Calculated properties

WAl2 (Fm-3m)
functional: PET-OMat-S (machine-learned potential)
volume of the unit cell: 227.3 Å³
number of formula units Z: 4

WMoS2Se2 (Pm)
functional: PBE+D3(BJ)
volume of the unit cell: 111.0 Å³
number of atoms in the cell: 6

SbS2 (C2/m)
functional: rVV10
volume of the unit cell: 292.0 Å³
number of formula units Z: 4

In₂Au₃Sb (Cmcm)
functional: r2SCAN meta-GGA
volume of the unit cell: 546.3 Å³
number of atoms in the cell: 24

TlRb₄Br₅ (I4/m)
functional: r²SCAN+rVV10
volume of the unit cell (20 atoms): 783.8 Å³
volume per atom: 39.19 Å³

Rh₃Mg₃Ge (R3̄m)
functional: r2SCAN meta-GGA
volume of the unit cell (hexagonal axes): 335.2 Å³
number of formula units Z: 3
volume per atom: 15.96 Å³

Pt₂Cs₂B (I4/mmm)
functional: r2SCAN meta-GGA
volume of the unit cell: 381.7 Å³
number of formula units Z: 2
volume per atom: 38.17 Å³

CdTa₂Mg₆C (P3̄m1)
functional: r2SCAN meta-GGA
volume of the unit cell (10 atoms): 192.9 Å³